Formula; Space group; lab value; Theory; Result
MgF2; I41/amd; MgF2 (P42/mnm): band gap 12.0 eV; DFT (r2SCAN); computed minimum direct band gap 8.38 eV
Ce2SiCl2; R-3m; -; hybrid DFT (HSE06); computed minimum direct band gap 0.64 eV
E-type Eu2Si2O7; Pnma; -; hybrid DFT (HSE06); computed minimum direct band gap 3.37 eV
B2AsP; I-42d; -; HSEsol; "computed minimum direct band gap 1.97 eV; ρ_calc 4.28 g/cm^3; E_compound − E_competing phases 4 meV per atom"
RbSrMgBr5; C2/c; -; hybrid DFT (HSE06); "computed minimum direct band gap 5.49 eV; computed E_gap with SO coupling 5.37 eV; computed smallest direct gap including spin–orbit coupling (SOC) 5.37 eV"
Li2CaYPd2PbBi; P-4m2; -; hybrid DFT (HSE06); computed minimum direct band gap 0.30 eV
AgSbOS; Pbcm; -; hybrid DFT (HSE06); "computed minimum direct band gap 2.30 eV; computed E_gap with SO coupling 2.23 eV; computed smallest direct gap including spin–orbit coupling (SOC) 2.26 eV"
CsNa2Fe3(P2O7)2Cl; C2/c; -; r2SCAN+U; computed minimum direct band gap 3.56 eV
La3AgIn2Te8; I-42d; -; hybrid DFT (HSE06); computed minimum direct band gap 1.99 eV
SiH2SeS; P1; -; r2SCAN+rVV10; computed minimum direct band gap 1.51 eV
c-Si; -; smallest direct gap 3.4 eV (298 K, at Γ); DFT (r2SCAN); computed minimum direct band gap 2.74 eV
Be6SiCl4F12; I-43m; -; hybrid DFT (HSE06); computed minimum direct band gap 7.98 eV